compound & space group & system & theory & remark & result \\
\hline
Cd5HgSe4Te2 & P3m1 & +1.5% uniaxial strain along [11-20] & MACE-MPA-0+D3(BJ) (machine-learned potential) & - & energy relative to the unstrained cell 0.700 meV/atom; uniaxial stress, positive in tension 0.479 GPa \\
anosovite-type tantalum(V) nitride & - & +3% uniaxial strain along [001], other dimensions held & PET-OMat-S (machine-learned potential) & - & energy relative to the unstrained cell 12.98 meV/atom; uniaxial stress, positive in tension 10.27 GPa \\
zinc blende cadmium sulfide & - & +0.75% uniaxial strain along [111] & PET-OMAD-S (machine-learned potential) & - & energy relative to the unstrained cell 0.298 meV/atom; uniaxial stress, positive in tension 0.507 GPa \\
xenon & Im-3m & +1.2% shear strain between [001] and [110] & r2SCAN+D3(BJ) & - & energy relative to the unstrained cell 0.092 meV/atom; shear stress 0.038 GPa \\
In$_{3}$GaP$_{2}$Sb$_{2}$ & C2 & +1% biaxial strain in the (100) plane & DFT (PBEsol) & - & energy relative to the unstrained cell 1.330 meV/atom; mean in-plane stress, positive in tension 0.746 GPa \\
Cs$_{4}$IrS$_{4}$ & C2/m & +1.5% uniaxial strain along [100] & PET-OMat-S+D3(BJ) (machine-learned potential) & not the ground state & energy relative to the unstrained cell 0.544 meV/atom; uniaxial stress, positive in tension 0.263 GPa \\
Cd$_{3}$Hg$_{2}$S$_{5}$ & R3m & -3% uniaxial strain along [0001], other dimensions held & Stillinger-Weber (force field) & - & energy relative to the unstrained cell 8.403 meV/atom; uniaxial stress, positive in tension -3.643 GPa \\
CsRbNaAlH$_{6}$ & F-43m & -1% biaxial strain in the (001) plane & PET-MAD-S 1.6 (machine-learned potential) & - & energy relative to the unstrained cell 0.395 meV/atom; mean in-plane stress, positive in tension -0.443 GPa \\
TiPt2Al & P4/mmm & -3% biaxial strain in the (001) plane & HSE06 hybrid DFT & doubtful & energy relative to the unstrained cell 31.29 meV/atom \\
niobium trisulfide-I & - & +1.5% shear strain between [100] and [010] & r2SCAN+D3(BJ) & - & energy relative to the unstrained cell 0.472 meV/atom; shear stress 0.530 GPa \\
MgCd2SeSTe & Cm & +2% biaxial strain in the (001) plane & r2SCAN meta-GGA & - & energy relative to the unstrained cell 3.974 meV/atom; mean in-plane stress, positive in tension 1.101 GPa \\
Sr$_{3}$InO & Pm-3m & -2% biaxial strain in the (001) plane & rev-vdW-DF2 & doubtful & energy relative to the unstrained cell 3.517 meV/atom \\
Mg$_{2}$Ta$_{2}$O$_{7}$ & C2/m & -1.5% uniaxial strain along [100] & PET-MAD-S 1.6 (machine-learned potential) & - & energy relative to the unstrained cell 1.536 meV/atom; uniaxial stress, positive in tension -2.429 GPa \\
RbBrCl2 & R-3m & +2% biaxial strain in the (0001) plane & PET-OMAD-S (machine-learned potential) & - & energy relative to the unstrained cell 1.924 meV/atom; mean in-plane stress, positive in tension 0.486 GPa \\
Zr$_{5}$SSe$_{9}$ & P3m1 & -2% biaxial strain in the (0001) plane & r2SCAN+D3(BJ) & - & energy relative to the unstrained cell 9.339 meV/atom; mean in-plane stress, positive in tension -3.066 GPa \\
hcp titanium & - & -0.5% biaxial strain in the (11-20) plane & PET-OMat-S (machine-learned potential) & - & energy relative to the unstrained cell 0.594 meV/atom; mean in-plane stress, positive in tension -1.099 GPa \\
rhombohedral Sb2Te3 & R-3m & +2.4% shear strain between [1-100] and [11-20] & rVV10 & - & energy relative to the unstrained cell 1.581 meV/atom; shear stress 0.619 GPa \\
TiSiGe & Fdd2 & +3% uniaxial strain along [100], other dimensions held & MACE-MPA-0 (machine-learned potential) & - & energy relative to the unstrained cell 9.755 meV/atom; uniaxial stress, positive in tension 6.500 GPa \\
zinc gallium selenide & Fd-3m & -3% uniaxial strain along [110] & N12 & - & energy relative to the unstrained cell 5.205 meV/atom; uniaxial stress, positive in tension -2.506 GPa \\
Ir$_{2}$Rh$_{4}$Al$_{3}$Ga$_{3}$ & Pmmm & +1.6% uniaxial strain along [100] & CHGNet 0.3.0 (machine-learned potential) & - & energy relative to the unstrained cell 0.564 meV/atom; uniaxial stress, positive in tension 0.725 GPa \\
Sc$_{2}$ZnSb$_{4}$ & P-4m2 & +1.6% biaxial strain in the (001) plane & PET-MAD-S 1.6 (machine-learned potential) & - & energy relative to the unstrained cell 3.905 meV/atom; mean in-plane stress, positive in tension 1.619 GPa \\
GeSi$_{7}$ & P-4m2 & +3% biaxial strain in the (001) plane & PET-OMat-S (machine-learned potential) & - & energy relative to the unstrained cell 17.47 meV/atom; mean in-plane stress, positive in tension 4.279 GPa \\
VCrPt6 & P4/mmm & +1.5% biaxial strain in the (001) plane, other dimensions held & MACE-MPA-0 (machine-learned potential) & - & energy relative to the unstrained cell 11.12 meV/atom; mean in-plane stress, positive in tension 7.520 GPa \\
MgBi$_{4}$O$_{8}$ & P-1 & +1% biaxial strain in the (001) plane & DFT (PBEsol) & - & energy relative to the unstrained cell 1.529 meV/atom; mean in-plane stress, positive in tension 1.588 GPa \\